r2SCAN+rVV10 predicts that C4H3AgN2O (P21/c) has a vibrational contribution to the entropy at 50 K of 23 J/(mol K), a vibrational contribution to the entropy at 100 K of 55 J/(mol K), a vibrational contribution to the entropy at 200 K of 108 J/(mol K), a vibrational contribution to the entropy at 298 K of 150 J/(mol K), a vibrational contribution to the entropy at 600 K of 256 J/(mol K) and a vibrational contribution to the entropy at 1000 K of 362 J/(mol K).

r²SCAN predicts that YPd2Ge2 (I4/mmm) has a vibrational contribution to the entropy at 50 K of 25.0 J/(mol K), a vibrational contribution to the entropy at 100 K of 72.5 J/(mol K), a vibrational contribution to the entropy at 200 K of 144.0 J/(mol K), a vibrational contribution to the entropy at 298 K of 190.5 J/(mol K), a vibrational contribution to the entropy at 600 K of 275.5 J/(mol K) and a vibrational contribution to the entropy at 1000 K of 339.0 J/(mol K).

r²SCAN gives Pr2Ta2O7Cl2 (C2/m) a vibrational contribution to the entropy at 50 K of 20 J/(mol K), a vibrational contribution to the entropy at 100 K of 75 J/(mol K), a vibrational contribution to the entropy at 200 K of 195 J/(mol K), a vibrational contribution to the entropy at 298 K of 291 J/(mol K), a vibrational contribution to the entropy at 600 K of 491 J/(mol K) and a vibrational contribution to the entropy at 1000 K of 651 J/(mol K).

r²SCAN predicts that La2ZnRuO6 (R-3) has a vibrational contribution to the entropy at 50 K of 21 J/(mol K), a vibrational contribution to the entropy at 100 K of 70 J/(mol K), a vibrational contribution to the entropy at 200 K of 166 J/(mol K), a vibrational contribution to the entropy at 298 K of 242 J/(mol K), a vibrational contribution to the entropy at 600 K of 399 J/(mol K) and a vibrational contribution to the entropy at 1000 K of 522 J/(mol K).

r²SCAN gives epsilon-Cu15Si4 a vibrational contribution to the entropy at 50 K of 55 J/(mol K), a vibrational contribution to the entropy at 100 K of 188 J/(mol K), a vibrational contribution to the entropy at 200 K of 428 J/(mol K), a vibrational contribution to the entropy at 298 K of 597 J/(mol K), a vibrational contribution to the entropy at 600 K of 914 J/(mol K) and a vibrational contribution to the entropy at 1000 K of 1153 J/(mol K).

r²SCAN gives Cu2In2SeS3 (C2) a vibrational contribution to the entropy at 50 K of 40.0 J/(mol K), a vibrational contribution to the entropy at 100 K of 104.0 J/(mol K), a vibrational contribution to the entropy at 200 K of 207.2 J/(mol K), a vibrational contribution to the entropy at 298 K of 278.4 J/(mol K), a vibrational contribution to the entropy at 600 K of 412.0 J/(mol K) and a vibrational contribution to the entropy at 1000 K of 512.8 J/(mol K).

r²SCAN gives brannerite-type ZnV2O6 a vibrational contribution to the entropy at 50 K of 11.7 J/(mol K), a vibrational contribution to the entropy at 100 K of 43.2 J/(mol K), a vibrational contribution to the entropy at 200 K of 112.5 J/(mol K), a vibrational contribution to the entropy at 298 K of 171.0 J/(mol K), a vibrational contribution to the entropy at 600 K of 301.5 J/(mol K) and a vibrational contribution to the entropy at 1000 K of 408.6 J/(mol K).

r²SCAN gives Ag6MnGeS8 (F-43m) a vibrational contribution to the entropy at 50 K of 125 J/(mol K), a vibrational contribution to the entropy at 100 K of 261 J/(mol K), a vibrational contribution to the entropy at 200 K of 469 J/(mol K), a vibrational contribution to the entropy at 298 K of 611 J/(mol K), a vibrational contribution to the entropy at 600 K of 878 J/(mol K) and a vibrational contribution to the entropy at 1000 K of 1080 J/(mol K).